Computed values

* cubic Ta₂Co₃Rh₃ (space group Im3̄m), H interstitial: r²SCAN E_bind (single H interstitial) 0.40 eV, change in total magnetization of the cell upon insertion of one H atom -1.19 μ_B
* monoclinic Ba₇Pt₅ (space group C2/m), H interstitial: r2SCAN+rVV10 E_bind (single H interstitial) 0.48 eV, volume occupied by a single inserted H atom 4.1 Å^3, change in total magnetization of the cell upon insertion of one H atom 0.00 μ_B
* orthorhombic LaYPd₄ (space group Cmcm), H interstitial: r²SCAN E_bind (single H interstitial) 0.32 eV, volume occupied by a single inserted H atom 5.3 Å^3, change in total magnetization of the cell upon insertion of one H atom 0.00 μ_B